First-principles data

crystal & space group & theory & highest mode slope [cm-1/GPa] & highest mode Gruneisen parameter & least Gruneisen parameter of modes from 50 cm-1 & bulk modulus [GPa] \\
\hline
Sr4HfO6 & R-3c, #167 & r²SCAN & 5.0 & 0.76 & 0.6 & 95 \\